Simulation summary

formula  symmetry  system  functional  AMSET electron drift mobility at T = 600 K [cm2/V·s]  electron mobility μe at 600 K along the second-highest-mobility axis (AMSET) [cm2/V·s]  relative contribution of polar optical phonons to electron scattering in the pure crystal at 600 K [%]  intrinsic electron–polar-phonon scattering rate at 600 K [per ps]  carrier mobility at 600 K for n-type doping of 10²¹ cm⁻³ (AMSET) [cm2/V·s]  electrical conductivity from AMSET at an electron concentration of 10²¹ cm⁻³ and 600 K [S/cm]
Ba2TiSnO6  Fm-3m  temperature: 600, bands: hse06, carriers: electrons, doping: 21  AMSET (r2SCAN's bands fitted to HSE06's, with spin-orbit coupling)  6  6  96  255.2  14  2304